Calculated properties

* Bi2AuSr (Cmcm): r²SCAN+rVV10 ħω_p (intraband, unscreened) 2.83 eV, minimum unscreened ħω_p over polarizations 1.73 eV, energy of the lowest-lying plasmon 11.88 eV, solar energy absorption of an opaque layer 44 %, visible light transmission (VLT) through a 10 nm film 24 %, hyperbolic bandwidth 0.00 eV
* Al3MoZr2 (R-3m): r²SCAN ħω_p (intraband, unscreened) 3.58 eV, minimum unscreened ħω_p over polarizations 3.00 eV, energy of the lowest-lying plasmon 16.95 eV, Q_LSP (−ε′/ε″) at 633 nm 0.07, solar energy absorption of an opaque layer 42 %, visible light transmission (VLT) through a 10 nm film 26 %